We ran r2SCAN, from the optical spectrum on Sc2Au2Sn (space group P4/mbm) and found that its Drude plasma energy ħω_p is 4.14 eV. We ran RPBE on the (110) surface of ThUAs2 (space group P4/mmm) and found that its energy of hydrogen adsorption with the revised Perdew–Burke–Ernzerhof (RPBE) functional is 0.54 eV. We ran DFT (PBE) on MgNi11H6 (space group P31m) and found that its ρ is 7.61 g/cc, its energy above the lowest-energy combination of other phases is 29 meV/atom, its cohesive energy (E_coh) is 3.78 eV per atom and its electronic density of states at the Fermi level N(EF) is 0.70 per eV per atom. We ran r2SCAN+rVV10, for the best-conducting or the mean polarisation on YOTeI (space group P4/nmm) and found that its interband onset energy (interband ε₂ = 1, best-conducting or average polarisation) is 1.37 eV and its lowest plasmon resonance energy (max-conductivity or avg. polarization) is 1.29 eV. We ran r2SCAN+D3(BJ)+SOC on Ba2N (11-20) (space group R-3m) (8.1 Å thick layer) (remark: doubtful: it includes the strain energy of another functional's geometry) and found that its surface energy γ is 0.32 J/m2. When NiBN (space group P-3m1) is calculated with DFT (r2SCAN), the ΔHf is -0.73 eV per atom. When Sr2FeWO6 (space group P21/c) is calculated with DFT (r2SCAN), the ΔHf is -2.67 eV per atom. We ran DFT (PBEsol) on BaSr3N2Br2 (space group Pm) (remark: doubtful) and found that its hole conductivity effective mass (directional harmonic mean) is 6.228 m₀. When Sr2Pt4As3 (space group I-4m2) is calculated with DFT (r2SCAN), the solar-weighted absorptance of a planar surface is 50 %, the plasmonic figure of merit −ε′/ε″ at 633 nm is 0.00, the spectral reflectance at 633 nm is 48 % and the light transmittance τv of a layer of thickness 10 nm under daylight illumination is 35 %. In experiments on Cs2Se (phase not stated), the density is 4.39 g/cm³ (pycnometric) and the cohesive energy is 2.85 eV per atom (heats of formation). When Cs2Se (space group Fm-3m) is calculated with r2SCAN+rVV10, the ρ is 3.94 g/cc, the energy above the lowest-energy combination of other phases is 17 meV/atom and the cohesive energy (E_coh) is 2.72 eV per atom. We ran DFT (r2SCAN) on Nb4Ru2CN (space group P-3m1) and found that its elastic stiffness c33 is 457.3 GPa, its elastic stiffness c44 is 56.17 GPa, its polycrystalline Poisson's ratio ν (Hill average) is 0.355, its longitudinal sound velocity vl (polycrystalline) is 6.338 km s⁻¹, its aggregate shear-wave velocity VS is 3.001 km s⁻¹ and its θD from the mean sound velocity is 419.7 K. We ran a relaxation time of 10 fs in r2SCAN with spin-orbit coupling on ordered HgTe0.5S0.5 (space group I-42d) (temperature: 300, doping: 20) and found that its peak thermoelectric power factor (PF) for holes at 300 K with a constant relaxation time of 10 fs is 5.1 μW/(cm K²). When HgIn2S4 (spinel, Fd-3m) is measured, the density is 5.79 g/cm³ (directly measured density). When HgIn2S4 (space group I-42m) is calculated with DFT (r2SCAN), the ρ is 5.11 g/cc, the energy above the lowest-energy combination of other phases is 42 meV/atom and the cohesive energy (E_coh) is 3.04 eV per atom. When SbPS4 (space group I-4) is calculated with AM05, the ΔHf is -0.09 eV per atom. When LiHg2AlCl6 (space group P1) is calculated with r2SCAN+rVV10, the ΔHf is -1.45 eV per atom. We ran DFT (r2SCAN) on LaPd5Au2 (space group P4/mmm) and found that its ρ is 12.69 g/cc, its cohesive energy (E_coh) is 4.35 eV per atom and its electronic density of states at the Fermi level N(EF) is 0.43 per eV per atom. When ThTaN3 (space group R3c) is calculated with DFT (r2SCAN), the cell volume per atom is 13.3 Å^3/atom. When RbBe2CN3 (space group Cmcm) is calculated with r2SCAN+rVV10, the ΔHf is -0.83 eV per atom. When AuGa2 (space group Fm-3m) (+1.5% biaxial strain in the (001) plane) is calculated with PET-OMat-S (machine-learned potential), the strain energy is 1.576 meV/atom and the average in-plane normal stress (+ tensile, − compressive) is 0.573 GPa. When CdZnO2 (space group P-4m2) is calculated with PET-OMAD-S (machine-learned potential) (remark: without LO-TO splitting), the top zone-centre optical mode is 501 cm-1. We ran DFT (PBEsol) on AlGaP2 (space group R3m) and found that its hole conductivity effective mass (directional harmonic mean) is 0.261 m₀, its G_VRH is 49.20 GPa, its Young's modulus E in the Hill approximation is 124.0 GPa, its elastic stiffness c11 is 161.0 GPa and its elastic stiffness c12 is 53.70 GPa. We ran DFT (PBE) on GeSi2O6 (space group Fdd2) and found that its total magnetic moment per atom is 0.00 Bohr magnetons per atom. We ran DFT (r2SCAN) on SrMnTeO6 (space group P312) and found that its ΔHf is -2.05 eV per atom. When BaO2 (I4/mmm) is measured, the static permittivity is 10.7 (C11, at 2 MHz). When tetragonal BaO2 (space group I4/mmm) is calculated with DFT (PBE), the static dielectric constant κ is 18.4.